Calculated properties

compound	space group	theory	remark	result
In4SbAs3	P-43m	DFT (PBE)	-	cell volume V 253.0 Å³; number of formula units Z 1
MnCoSi	Pnma	DFT (PBEsol)	-	volume of the unit cell 137.1 Å³; number of atoms in the cell 12
BeZn4S4Se	Imm2	optPBE-vdW	-	unit cell volume 396.7 Å³; number of formula units Z 2
Fe2Pt3Mn2	C2/m	r2SCAN meta-GGA	not the ground state	unit cell volume 201.3 Å³; number of atoms in the cell 14
HfS2 (hafnium disulfide)	Fd-3m	DFT (PBEsol)	-	unit cell volume (48 atoms) 1058 Å³
Sc3RuCl4	I4/m	r²SCAN+rVV10	-	unit cell volume 1635 Å³; number of formula units Z 8
TiMoN2O2	C2/m	MACE-MPA-0 (machine-learned potential)	-	unit cell volume 319.9 Å³; number of formula units Z 4
Mg3In	Fm-3m	DFT (PBE)	-	unit cell volume (Z = 4) 366.7 Å³
NaInSn2	P2_12_12_1	r²SCANh	-	cell volume 474.9 Å³; number of formula units Z 4; volume per atom 29.68 Å³
HfTaCrN3	C2/m	HSE06 hybrid DFT	doubtful	unit cell volume (24 atoms) 253.4 Å³
RuAs4	P-1	HSE06 hybrid DFT	-	unit cell volume 281.5 Å³; number of formula units Z 3
Pb2HfTiO6	P4/mmm	DFT (PBE)	-	conventional cell volume (10 atoms) 134.3 Å³
TaNi5Al4	P4/mmm	DFT (PBEsol)	-	volume of the unit cell (10 atoms) 121.3 Å³
Be(OH)2	P-4m2	r²SCAN+rVV10	-	unit cell volume 32.80 Å³; number of formula units Z 1; volume per atom 6.560 Å³
Sc5FeSb3	P6_3/mcm	MACE-MPA-0 (machine-learned potential)	-	cell volume 386.5 Å³; number of atoms in the cell 18
Na2BeGeO4	I-4	r2SCAN meta-GGA	-	volume of the unit cell 177.9 Å³; number of atoms in the cell 16; volume per atom 11.12 Å³
CoNi2Bi2S2	C2/m	r2SCAN meta-GGA	-	unit-cell volume (28 atoms) 512.1 Å³
Zr2Se3Te	Cm	PBE+D3(BJ)	-	cell volume 306.4 Å³; number of formula units Z 2; volume per atom 25.54 Å³
RuIr3	Pm-3m	DFT (PBEsol)	-	unit cell volume (4 atoms) 55.41 Å³
KC4N3	R-3c	r2SCAN meta-GGA	-	volume of the unit cell (hexagonal axes) 794.4 Å³; number of atoms in the cell 48; volume per atom 16.55 Å³
TlHgBr3	Pm-3m	LAK	-	unit cell volume (Z = 1) 177.8 Å³
Ag3TaS4	P-43n	r2SCAN meta-GGA	-	conventional cell volume 357.1 Å³; number of formula units Z 2; volume per atom 22.32 Å³
ZrTi2S3Se3	P3m1	HSE06+D3(BJ)	-	cell volume V 184.0 Å³; number of formula units Z 1
Ag4TeS7	R3	DFT (PBEsol)	-	volume of the conventional unit cell (hexagonal axes) 721.1 Å³; number of atoms in the cell 36